crystal	space group	case	method	result
Au5Zn5Al2	R-3m	-	r²SCAN	C11 162 GPa; C12 109 GPa; C13 73.9 GPa; C33 148 GPa; C44 21.9 GPa; C14 21.2 GPa
SnGe$_5$Se$_5$Te	P3m1	at 1.5 GPa	HSE06	lowest optical phonon frequency at Γ (imaginary shown as negative) 36.19 cm⁻¹
FePt$_2$Ge	Fm-3m	-	r²SCAN	near-Fermi-level density of states (DOS, window half-width ≈ 0.2 eV) 0.685 states/eV per atom; ⟨v$_F$⟩ 4.951 10⁵ m/s; DOS spin polarization near E$_F$ -27.63 %; largest local magnetic moment (spin contribution) 3.267 μB
Pd(BF$_4$)F	P4/n	-	r²SCAN	modulus of rigidity 21.6 GPa; Young's modulus 54.7 GPa; Poisson ratio (ν) 0.27; mass density 4.02 g cm⁻³; bulk modulus (K) 36.1 GPa; elastic anisotropy index Aᵁ 7.1